Simulation summary

V<sub>2</sub>Nb [Fd-3m] / SevenNet-0 (machine-learned potential) / polycrystalline P-wave velocity 5.946 km s⁻¹ / speed of sound (shear waves, polycrystal) 2.459 km s⁻¹ / θ<sub>D</sub>^el 334.9 K
Al<sub>3</sub>Fe<sub>5</sub>B<sub>2</sub> [P4/mbm] / r²SCAN / cell volume per atom 10.7 A^3/atom
PbZn<sub>2</sub>Hf<sub>3</sub> [P4/mmm] / HSE12s / density of states N(E) averaged over approximately E<sub>F</sub> ± 0.4 eV 0.587 states/eV per atom
SrTa<sub>4</sub>O<sub>11</sub>(10-12) [P6<sub>3</sub>22]/LaYO<sub>3</sub>(001) [Pnma] heterostructure / r²SCAN+rVV10 with HSE06 band edges / valence band discontinuity ΔE<sub>v</sub> (positive if higher in SrTa<sub>4</sub>O<sub>11</sub>) -0.65 eV / conduction band discontinuity ΔE<sub>c</sub> (positive if higher in SrTa<sub>4</sub>O<sub>11</sub>) -2.09 eV
(100) PtSiS surface [Pca2<sub>1</sub>], 11.5-Å-thick slab / HSE06 / E<sub>vac</sub> − E<sub>VBM</sub> 5.38 eV
LiTl2CdBr5 [Cmc21] / r²SCAN+rVV10 / formation energy relative to the convex hull 18 meV atom⁻¹ / cohesive energy E<sub>c</sub> 2.83 eV atom⁻¹ / crystal density 5.80 g/cm^3 / formation energy with SOC -1.114 eV atom⁻¹
Mn<sub>2</sub>GeTe<sub>2</sub>F<sub>2</sub> [P-4m2] / r²SCAN / Te 5s orbital occupancy per atom 1.8 / Te 5s-band center vs. VBM (occupied states) -11.58 eV / Te 5p orbital occupancy per atom 4.5 / Te 5p-band center vs. VBM (occupied states) -3.03 eV / F 2p orbital occupancy per atom 5.7 / F 2p-band center vs. VBM (occupied states) -7.07 eV
BeZn<sub>3</sub>O<sub>4</sub> [Pmn2<sub>1</sub>], Al<sub>Be</sub> center, at the allowed chemical potentials that minimize its formation energy / r²SCAN with HSE06 band edges (remark: further charges may be stable) / defect formation energy at the valence band maximum (q = +1) -2.62 eV / defect formation energy at the valence band maximum (q = 0) 0.80 eV
GaCdAsS [R3m], evaluated at temperature T = 300 K / r²SCAN / frequency below which phonons contribute 50% of κ<sub>L</sub> in 100 nm grains 64 cm-1 / frequency below which phonons contribute 90% of κ<sub>L</sub> in 100 nm grains 130 cm-1
Ag<sub>3</sub>MgBa<sub>2</sub>Sb<sub>4</sub> [P-4m2] / r²SCAN+rVV10 / average interband ε₂ between 800 and 2500 nm 3.8
C<sub>4</sub>H<sub>14</sub>Ga<sub>2</sub>N<sub>2</sub>Se<sub>5</sub> [C2/c] / r²SCAN+rVV10 / electric field gradient V<sub>zz</sub> at N 1.74 ×10²¹ V/m² / (V<sub>xx</sub> − V<sub>yy</sub>)/V<sub>zz</sub> at the N site 0.62 / magnitude of C<sub>Q</sub>(N) 0.862 MHz / highest-frequency N NQR line 0.780 MHz / electric field gradient V<sub>zz</sub> at Ga -1.30 ×10²¹ V/m² / (V<sub>xx</sub> − V<sub>yy</sub>)/V<sub>zz</sub> at the Ga site 0.81
RhYBN [P4/nmm] / r²SCAN / Im ε<sub>inter</sub> at ħω = 0.5 eV 10 / Im ε<sub>inter</sub> at ħω = 0.75 eV 32 / Im ε<sub>inter</sub> at ħω = 1 eV 36 / Im ε<sub>inter</sub> at ħω = 1.25 eV 14 / Im ε<sub>inter</sub> at ħω = 1.5 eV 9.4 / Im ε<sub>inter</sub> at ħω = 2 eV 11
CaMg2N2 [P-3m1] / r²SCAN / magnitude of C<sub>Q</sub>(Mg) 7.46 MHz / highest-frequency Mg NQR line 2.24 MHz / electric field gradient V<sub>zz</sub> at N 0.74 ×10²¹ V/m² / (V<sub>xx</sub> − V<sub>yy</sub>)/V<sub>zz</sub> at the N site 0.00 / magnitude of C<sub>Q</sub>(N) 0.365 MHz / highest-frequency N NQR line 0.273 MHz
Bi2Te3 [R3m] / r²SCAN+rVV10 / theoretical min. direct gap 0.58 eV / theoretical E<sub>g</sub> (with SOC) 0.22 eV; vs measured: Bi2Te3 (R-3m): smallest direct gap 0.18 eV, band gap 0.14 eV (300 K, optical absorption)
AgLiI<sub>2</sub> [P3m1] / HSE06 / theoretical band-gap energy 3.35 eV
Cu<sub>3</sub>Ni<sub>4</sub>Fe [P4/mmm] / MACE-MPA-0 (machine-learned potential) / cell volume per atom 11.5 A^3/atom
2H-AgCoO2 [P63/mmc] / r²SCAN+U / formation energy relative to the convex hull 0.0 meV atom⁻¹ / crystal density 7.57 g/cm^3
C15 Bi<sub>2</sub>K / r²SCAN+rVV10 / mean vibrational wavenumber of the K sublattice 92 cm-1 / mean vibrational wavenumber of the Bi sublattice 57 cm-1
Ag<sub>4</sub>Y<sub>3</sub>Ge<sub>4</sub> [Immm] / r²SCAN / average net Bader charge per Y atom 1.70 e / average net Bader charge per Ag atom -0.41 e / average net Bader charge per Ge atom -0.86 e
Sn<sub>3</sub>Zn<sub>3</sub>Ba [R-3m] / r²SCAN / absorption cross section per unit volume of a small sphere in water from 400 to 700 nm 9.9 μm²/μm³ / absorption cross section per unit volume of a small sphere in water from 700 to 1350 nm 3.9 μm²/μm³
MnOCl [P2<sub>1</sub>/m] / HSE06 / theoretical min. direct gap 2.28 eV
CsV(C<sub>2</sub>O<sub>4</sub>)<sub>2</sub>·6H<sub>2</sub>O [C2/m] / r²SCAN+U+rVV10 / magnetization 0.071 T
SmK<sub>3</sub>Sb<sub>2</sub>O<sub>6</sub> [P-3m1] / r²SCANh / cell volume per atom 19.1 A^3/atom
PdRhRuTa [Pmmm] / r²SCAN / bulk elastic modulus 273 GPa